First-principles data

U$_{2}$Ni$_{3}$CuSi$_{4}$ (P$\bar{4}$m2) by r²SCAN -> unit cell volume (10 atoms) 150.6 Å³
Ca$_{2}$GeTe$_{3}$ (P$\bar{3}$m1) by GGA-PBEsol -> unit cell volume 177.2 Å³, number of formula units Z 1, volume per atom 29.54 Å³
hexagonal close-packed palladium by GFN1-xTB (tight binding) -> unit cell volume (2 atoms) 31.74 Å³
Li2O (Fm-3m) by MS2 -> unit cell volume 98.51 Å³, number of atoms in the cell 12, volume per atom 8.209 Å³
SrYScTe$_{4}$ (P2/m) by r²SCAN -> unit cell volume (7 atoms) 244.6 Å³
CuAl$_{2}$Se$_{4}$ (P$\bar{4}$2m) by mBEEF -> unit cell volume 166.5 Å³, number of formula units Z 1
SrPbGe (Pnma) by r²SCAN -> unit cell volume (12 atoms) 355.6 Å³, volume per atom 29.63 Å³
NpCu$_{6}$Si$_{2}$ (P4/mmm) by r²SCAN -> unit cell volume 125.6 Å³, number of atoms in the cell 9, volume per atom 13.96 Å³
WMoGa$_{2}$B$_{2}$ (Pmmn) by r²SCAN -> unit cell volume 139.2 Å³, number of formula units Z 2, volume per atom 11.60 Å³
SrNi2O5 (C2/c) by r²SCAN -> unit cell volume (64 atoms) 766.1 Å³
Mn$_{3}$FeCo$_{4}$ (P4/mmm) by MEAM (force field) -> unit cell volume 91.49 Å³, number of formula units Z 1
Be3CdO4 (Amm2) by GGA-PBE -> unit cell volume 155.6 Å³, number of formula units Z 2, volume per atom 9.723 Å³
In$_{3}$AlN$_{4}$ (P2$_{1}$) by r²SCAN -> unit cell volume (16 atoms) 225.1 Å³
Y2PdTe2 (P-3m1) by r2SCAN+rVV10 -> unit cell volume 159.7 Å³, number of formula units Z 1
Cs2CeCl6 (Fm-3m) by PET-OMat-S+D3(BJ) (machine-learned potential) -> unit cell volume (36 atoms) 1210 Å³
cubic double perovskite strontium aluminum tantalate by GGA-PBE -> unit cell volume 485.6 Å³, number of atoms in the cell 40, volume per atom 12.14 Å³
Pb$_{2}$BO$_{3}$Br (P321) by vdW-DF3-opt2 -> unit cell volume (7 atoms) 144.6 Å³
C20H12I2N4O4 (Cc) by HSE06+D3(BJ) (remark: doubtful: the cell isn't fully relaxed) -> unit cell volume 1988 Å³, number of formula units Z 4
Ti$_{4}$NbN$_{5}$ (I4/mmm) by GGA-PBEsol -> unit cell volume (Z = 2) 191.5 Å³
WZ indium(III) phosphide by r²SCAN -> unit cell volume 102.9 Å³, number of atoms in the cell 4
Zn$_{2}$Hg$_{2}$SSe$_{3}$ (P$\bar{4}$2$_{1}$m) by r²SCAN -> unit cell volume 401.9 Å³, number of atoms in the cell 16, volume per atom 25.12 Å³
cyclohexaselenium (selenium) by r2SCAN+D3(BJ) -> unit cell volume (hexagonal axes, 18 atoms) 493.0 Å³
PtTeSe (Pmn2$_{1}$) by LDA -> unit cell volume (6 atoms) 134.8 Å³, volume per atom 22.47 Å³
CdHfN2 (I41/amd) by SG4 -> unit cell volume (16 atoms) 199.5 Å³